First-principles data

Task: estimate the r²SCAN result for cubic La₁₂Sn₄C₃ (No. 229).
Answer: cell volume 1123 Å³, number of formula units Z 2 and volume per atom 29.55 Å³

Task: estimate the r²SCAN result for HfPdAu2 (Pmmn).
Answer: cell volume 137.8 Å³, number of atoms in the cell 8 and volume per atom 17.22 Å³

Task: estimate the LDA result for TaFe4Zn (F-43m).
Answer: cell volume (24 atoms) 279.8 Å³

Task: estimate the PET-OMat-S (machine-learned potential) result for Heusler Co2MnSi (Fm-3m).
Answer: cell volume (16 atoms) 178.6 Å³

Q: What does PET-OMAD-S+D3(BJ) (machine-learned potential) give for orthorhombic BeBr₂ (No. 72)?
A: The cell volume (12 atoms) is 292.5 Å³.

Q: What does vdW-DF3-opt2 give for trigonal LaAuZnSb₂ (No. 156)?
A: The cell volume (5 atoms) is 137.5 Å³.

Q: What does GGA-PBEsol give for rhombohedral Sc₂InAl₂N₅ (No. 160)?
A: The cell volume (hexagonal axes) is 309.2 Å³ and the number of atoms in the cell is 30.

Task: estimate the HSE result for NaV2HSe2 (C2/m).
Answer: cell volume (12 atoms) 221.4 Å³

Task: estimate the Tersoff (force field) result for zinc-blende SiGe (F-43m).
Answer: cell volume 170.2 Å³ and number of atoms in the cell 8

Task: estimate the MACE-MPA-0 (machine-learned potential) result for rhombohedral BaAl₂ZrO₆ (No. 155).
Answer: cell volume (hexagonal axes, Z = 3) 337.3 Å³ and volume per atom 11.24 Å³

Task: estimate the r2SCAN+rVV10 result for tetragonal Cd₅OS₄ (No. 82).
Answer: cell volume (20 atoms) 457.2 Å³ and volume per atom 22.86 Å³

Task: estimate the r2SCAN+D3(BJ)-ATM result for BaAu2SiSe2Te2 (C2).
Answer: cell volume (16 atoms) 481.1 Å³

Task: estimate the r2SCAN+D4 result for α-WO₃ (No. 129).
Answer: cell volume (Z = 2) 111.0 Å³

Q: What does B3LYP give for orthorhombic GdFeO₃ (No. 62)?
A: The cell volume (Z = 4) is 236.2 Å³.

Q: What does HSE give for Sc2Ti2O7 (Fd-3m)?
A: The cell volume (Z = 8) is 937.8 Å³ and the volume per atom is 10.66 Å³.

Q: What does r²SCAN give for tetragonal C₃Si₇ (No. 119)?
A: The cell volume is 294.4 Å³, the number of atoms in the cell is 20 and the volume per atom is 14.72 Å³.

Task: estimate the PET-OMAD-S (machine-learned potential) result for Ga2NP (R3m).
Answer: cell volume (hexagonal axes) 185.8 Å³ and number of atoms in the cell 12

Task: estimate the r²SCAN result for monoclinic Ta₂O₅ (No. 5).
Answer: cell volume 157.2 Å³ and number of atoms in the cell 14

Q: What does r2SCAN-L give for Mn3Ge (P63/mmc)?
A: The cell volume (Z = 2) is 96.00 Å³.

Q: What does r2SCAN+rVV10 give for rhombohedral In₃SCl (No. 161)?
A: The cell volume (hexagonal axes) is 906.6 Å³, the number of atoms in the cell is 30 and the volume per atom is 30.22 Å³.

Task: estimate the GGA-PBE result for cubic YGa₃ (No. 221).
Answer: cell volume 78.46 Å³ and number of atoms in the cell 4

Q: What does r2SCANh give for TlAg14In7Ga6O28 (P-3)?
A: The cell volume (Z = 1) is 757.1 Å³.

Task: estimate the GGA-PBEsol result for orthorhombic Ga₃Al₂P₅ (No. 44).
Answer: cell volume 405.2 Å³ and number of formula units Z 2

Task: estimate the r²SCAN result for Ta2Co2In (P4/mbm).
Answer: cell volume 153.2 Å³, number of atoms in the cell 10 and volume per atom 15.32 Å³

Q: What does LDA give for trigonal Ca₂Al₂Te₅ (No. 164)?
A: The cell volume (9 atoms) is 278.6 Å³ and the volume per atom is 30.96 Å³.

Task: estimate the r²SCAN result for cubic TiNi₂Sn (No. 225).
Answer: cell volume (Z = 4) 223.3 Å³

Task: estimate the sX-LDA result for 4H-SnS₂.
Answer: cell volume 134.2 Å³, number of formula units Z 2 and volume per atom 22.36 Å³

Task: estimate the GGA-PBEsol result for trigonal Ga₂AlN₂As (No. 156).
Answer: cell volume 84.76 Å³ and number of formula units Z 1

Q: What does HSE06+D3 give for orthorhombic BiSbTe₃ (No. 62)?
A: The cell volume (Z = 4) is 624.0 Å³ and the volume per atom is 31.20 Å³.

Task: estimate the GGA-PBE result for L10 CoPt (No. 123).
Answer: cell volume (Z = 1) 27.05 Å³ and volume per atom 13.53 Å³

Q: What does r²SCAN give for orthorhombic AlBiTe (No. 62)?
A: The cell volume is 397.6 Å³ and the number of atoms in the cell is 12.

Q: What does EAM (force field) give for monoclinic Au₃Cu (No. 11)?
A: The cell volume (16 atoms) is 244.5 Å³.